DFT results

Task: estimate the SCAN result for SrMg₃PbN₄ (P1) (P1 ordered phase, 46% dissimilar pairs) (remark: doubtful: it includes the strain energy of another functional's geometry).
Answer: energy relative to the Cm ordering with 46% unlike pairs 7.599 meV per atom